| formula | space group | system | functional | result |
|---|---|---|---|---|
| monoclinic PdSiSeS2 | C2/m | - | r²SCAN+rVV10 | density of states effective mass for electrons 1.1 m₀; CB effective density of states at 300 K 2.9e+19 per cm³; gap to the next-higher conduction band 0.25 eV; mh 2.1 m₀; mdh* 2.7 m₀; effective density of states at the valence band edge at 300 K 1.1e+20 per cm³ |
| orthorhombic CsTaB2O6 | Pmn2_1 | electron transport | r²SCAN + spin-orbit coupling | maximum power factor divided by relaxation time at 300 K with a Seebeck coefficient magnitude of at least 100 μV/K 5.6 ×10¹⁰ W/(m K² s) |